Computed values

Q: What does DFT-r2SCAN give for rhombohedral Pb3 Se4 Sn2 Te1 (space group R3m, No. 160)?
A: The formation energy is -0.53 eV/atom.